Computed values

With r2SCAN meta-GGA, we obtain for MgZn2Te3 (magnesium zinc telluride) (Imm2, orthorhombic) a lowest zone-center optical phonon frequency (negative if imaginary) of 54.46 cm^-1. Calculations on TiCrSiC3 (P3m1, trigonal) (lattice fixed to that of WTiSiC3) with r2SCAN meta-GGA yield a lowest zone-center optical phonon frequency (negative if imaginary) of 91.71 cm^-1. With PET-OMAD-S (machine-learned potential), we obtain for ordered AlP0.2As0.8 (I-4, tetragonal) a lowest zone-center optical phonon frequency (negative if imaginary) of 105.4 cm^-1, a direction-averaged lattice contribution to the thermal conductivity at room temperature of 39.26 W/(m K), a κL perpendicular to c at room temperature of 39.87 W/(m K), a κL along the c axis at room temperature of 38.03 W/(m K) and a direction-averaged lattice contribution to the thermal conductivity at room temperature with every element isotopically pure of 39.26 W/(m K). With r2SCAN meta-GGA, we obtain for antiperovskite AlGd3C ((001) biaxial strain, ε = -3.6%) a lowest zone-center optical phonon frequency (negative if imaginary) of -180.6 cm^-1.